Simulation summary

1. ordered Hf₀.₂₅Zr₀.₇₅C in C2/m, #12: SevenNet-l3i5 (machine-learned potential) unit cell volume (16 atoms) 208.6 Å³
2. Na₂BaSiSe₄ in I4̄2m, #121: r2SCAN unit cell volume (16 atoms) 449.3 Å³
3. CePd₃In₂ in Pnma, #62: r2SCAN unit cell volume (24 atoms) 475.2 Å³
4. LaCoAs in I4₁md, #109: OFR2 unit cell volume 237.8 Å³, number of formula units Z 4
5. Pd₄Au in Immm, #71: r2SCAN unit cell volume (Z = 2) 154.6 Å³
6. In₂NAs in P3m1, #156: PET-OMat-S (machine-learned potential) unit cell volume (12 atoms) 267.5 Å³, volume per atom 22.29 Å³
7. Sr₂Mn₃Au₆ in C2/c, #15: PBE unit cell volume (Z = 4) 933.2 Å³
8. MoBr6 in P-31m: PET-MAD-S 1.6+D3(BJ) (machine-learned potential) unit cell volume 200.7 Å³, number of formula units Z 1, volume per atom 28.67 Å³